{"compound": "Nb2Mn3Ga", "space_group": "C2, monoclinic", "method": "r²SCAN", "bulk modulus B0 [GPa]": 122}
{"compound": "CsNaFe4As4", "space_group": "P4/mmm, tetragonal", "system": "double counting: fixed, kelvin: 600, wavelength: 633", "method": "r2SCAN+DMFT at 600 K with no U on the anions and a fixed double counting, paramagnetic, from the conductivity under 0.5 eV", "plasma energy ħω_p from σ1(ω) below 0.5 eV in dynamical mean-field theory [eV]": 2.43}
{"compound": "Al40O60 glass", "system": "Mn incorporated on the Al site (MnAl), avg. over sites", "method": "HSE", "remark": "this method missed its lab check; a learned potential made the glass; often inside a band", "vertical charge transition level above the VBM, charge 0 to +1 [eV]": -0.24, "vertical transition level (0 → +1), depth below the conduction band minimum [eV]": 5.69}
{"compound": "Fe(SeO3)2", "space_group": "P2_1/c, monoclinic", "method": "r2SCAN+U", "hole eff. mass (18° from c) [m0]": 1.7, "hole mass along the b-axis [m0]": 2.5, "hole effective mass at 18 degrees from the direction perpendicular to the bc plane [m0]": 4.0}
{"compound": "ScRu2SiC", "space_group": "Cmcm, orthorhombic", "method": "r²SCAN", "400–700 nm absorption cross section per volume of a sphere in water in the small-particle limit [μm²/μm³]": 14, "700–1350 nm absorption cross section per volume of a sphere in water in the small-particle limit [μm²/μm³]": 5.9}
{"compound": "TaSi2(10-11) on top of Cu(100)", "method": "r2SCAN+rVV10", "work of separation per unit area [J/m^2]": 3.22, "minimum interfacial distance [Å]": 2.26, "work function of TaSi2 minus that of Cu [eV]": -0.01}
{"compound": "TiCo6Al6", "space_group": "Immm, orthorhombic", "system": "(001) plane strained biaxially by +2%", "method": "GGA-PBEsol", "net magnetization [μB per atom]": 0.27}
{"compound": "Sc4TeSe3", "space_group": "Pm-3m, cubic", "method": "r²SCAN", "theoretical density [g/cm³]": 5.173, "mean NN distance [Å]": 2.795, "unit-cell parameter a [Å]": 5.591, "average distance from Se to its 6 nearest neighbors [Å]": 2.795, "average distance from Te to its 6 nearest neighbors [Å]": 2.795}
{"compound": "PbCeAg2Br8", "space_group": "P-1, triclinic", "method": "r2SCAN with spin–orbit coupling", "valence-band spin splitting [meV]": 0.00, "valence-band spin-splitting coefficient α [eV Å]": 0.00, "conduction-band spin splitting [meV]": 0.00, "coefficient α of the linear-in-k spin splitting in the conduction band [eV Å]": 0.00}
{"compound": "La2CoNi5Cu4", "space_group": "Cmmm", "method": "GGA-PBEsol", "density of states within about 0.4 eV of the Fermi energy [states/eV per atom]": 0.811, "spin polarisation in the vicinity of the Fermi level [%]": -23.74, "maximum local spin moment [μB]": 0.922, "mixing energy relative to LaNi3Cu2 and LaCo3Cu2 in the P6/mmm structure [meV per atom]": 14.10}
{"compound": "RbTlFe2Cl8", "space_group": "C2/m, monoclinic", "method": "r2SCAN+U+rVV10", "T_MFA [K]": 13, "TCW [K]": -5.6}
{"compound": "amorphous Si59Sr24B17 oxynitride with 54% N", "method": "r2SCAN+rVV10", "remark": "a learned potential made the glass", "longitudinal sound velocity [km s⁻¹]": 6.40, "transverse sound velocity vt [km s⁻¹]": 3.59}
{"compound": "CeYBiO2", "space_group": "I4mm, tetragonal", "method": "r²SCAN", "imaginary part of the dielectric constant due to interband transitions at 3 eV": 4.5, "imaginary part of the dielectric constant due to interband transitions at 5 eV": 7.7}
{"compound": "Sc3GaO6", "space_group": "R-3, rhombohedral", "system": "N incorporated on the O sublattice (NO), 18f site at (0.03, 0.21, 0.4), most favorable growth conditions for the defect", "method": "r2SCAN with HSE06 band edges", "midgap formation energy [eV]": 2.31}
{"compound": "KSc3Se4", "space_group": "P6_3/mmc, hexagonal", "method": "r²SCAN", "bulk modulus B0 [GPa]": 60}
{"compound": "BaAu4Sn6", "space_group": "P-6m2", "method": "r²SCAN", "electric field gradient (EFG) Vzz at barium nuclei [×10²¹ V/m²]": -2.14, "η of the EFG at Ba": 0.00, "magnitude of the Ba quadrupole coupling constant [MHz]": 12.2, "highest Ba NQR frequency [MHz]": 6.11}
{"compound": "Li3TmBi2Se6", "space_group": "C2/m", "method": "r²SCAN", "V/N [A^3/atom]": 23.8}
{"compound": "Ag2ZnGeS2Se2", "space_group": "Fmm2", "method": "r2SCAN+rVV10", "remark": "doubtful: it includes the strain energy of another functional's geometry", "formation energy [eV/atom]": -0.41}
{"compound": "In(101) on MoSi2(101) (molybdenum disilicide structure)", "method": "r2SCAN+rVV10", "interface separation energy [J/m^2]": 1.71, "work of adhesion (limited to the metal's work of cohesion) [J/m^2]": 1.03, "contact angle [deg]": 0, "vertical distance across the interface [Å]": 2.24}
{"compound": "CaNi4B(21-30) slab", "space_group": "P6/mmm, hexagonal", "system": "non-spin-polarized", "method": "r²SCAN", "surface energy σ [J/m^2]": 2.01}
{"compound": "Ba3AgPdO6", "space_group": "R-3c, rhombohedral", "method": "r²SCAN", "O 2p orbital occupancy per atom": 5.1, "barycentre of the filled part of the O 2p band referenced to the Fermi energy [eV]": -2.41}
{"compound": "Ga2AlPAs2", "space_group": "I-4m2, tetragonal", "method": "GFN1-xTB (tight binding)", "polycrystalline shear modulus in the Voigt-Reuss-Hill approximation [GPa]": 31.35, "Young's modulus (Voigt–Reuss–Hill average) [GPa]": 80.47, "single-crystal elastic constant C11 [GPa]": 110.2, "single-crystal elastic constant C12 [GPa]": 29.33, "single-crystal elastic constant C13 [GPa]": 47.14, "single-crystal elastic constant C33 [GPa]": 89.74}
{"compound": "InFeIr2", "space_group": "P4/mmm, tetragonal", "system": "ordering with P4/mmm symmetry, 33% of pairs unlike", "method": "MACE-MPA-0 (machine-learned potential)", "energy relative to the ordered Fm-3m structure [meV per atom]": -64.04}
{"compound": "MgTa2Ir2", "space_group": "P4/mbm", "method": "r²SCAN", "unscreened Drude plasma energy [eV]": 3.46, "smallest eigenvalue of the unscreened plasma frequency tensor [eV]": 3.28, "energy of the lowest-lying plasmon [eV]": 15.69, "solar absorptance at zero transmittance [%]": 45, "T_lum (film thickness 10 nm) [%]": 20, "width of the energy range where the principal components of Re ε differ in sign [eV]": 0.00}
{"compound": "BaAg2AlSe4", "space_group": "I222, orthorhombic", "method": "r2SCAN+rVV10", "V/N [A^3/atom]": 25.4}
{"compound": "MnRu", "space_group": "Pm-3m, cubic", "method": "r²SCAN", "V/N [A^3/atom]": 13.4}
{"compound": "SrBiO3", "space_group": "R3", "method": "r²SCAN", "calculated band-gap energy [eV]": 2.12}
{"compound": "LaPS", "space_group": "Pnma, orthorhombic", "system": "conduction-band electrons", "method": "r2SCAN with spin–orbit coupling", "remark": "The undoped crystal's own electrons and holes change the coefficient by 10 μV/K or more up to 10¹⁸ per cm³ at 600 K and up to 10¹⁹ at 900 K, and the second set's often at heavier doping and lower temperature too. Those values hang on the gap, and on giving electrons and holes the same relaxation time. r2SCAN usually makes a gap too narrow. HSE06 gives these bands a gap of 0.73 eV", "maximum S²σ/τ at 300 K for abs(S) ≥ 100 μV/K [×10¹⁰ W/(m K² s)]": 2.5, "maximum S²σ/τ at 600 K for abs(S) ≥ 100 μV/K [×10¹⁰ W/(m K² s)]": 8.5, "maximum S²σ/τ at 900 K for abs(S) ≥ 100 μV/K [×10¹⁰ W/(m K² s)]": 27}
{"compound": "Sc3S4", "space_group": "Fd-3m, cubic", "method": "r²SCAN", "remark": "the magnetic order is undecided", "net magnetization [μB per atom]": 0.06}
{"compound": "Ca2Pt4ZnAl3", "space_group": "P-4m2, tetragonal", "method": "r²SCAN", "imaginary part of the dielectric constant due to interband transitions at 0.5 eV": 97, "imaginary part of the dielectric constant due to interband transitions at 0.75 eV": 68, "imaginary part of the dielectric constant due to interband transitions at 1 eV": 49, "imaginary part of the dielectric constant due to interband transitions at 1.25 eV": 32, "imaginary part of the dielectric constant due to interband transitions at 1.5 eV": 25, "imaginary part of the dielectric constant due to interband transitions at 2 eV": 15}
{"compound": "MnRh4In3", "space_group": "P4/mmm, tetragonal", "method": "r²SCAN", "bulk modulus B0 [GPa]": 173}
{"compound": "RhZn", "space_group": "Pm-3m", "method": "r²SCAN", "formation energy [eV/atom]": -0.44}